## monoclinic Al₇BN₈ (Cm)
r²SCAN results
band gap's slope at 300 K (by thermal expansion): -0.08 meV/K
band gap's zero point shift (by thermal expansion): -46 meV
band gap's shift at 300 K (by thermal expansion): -56 meV